According to PBEsol, monoclinic InGaSe$_{2}$ (C2/c, No. 15) has a mean distance from the Se site to its 2 nearest neighbours of 2.436 Å.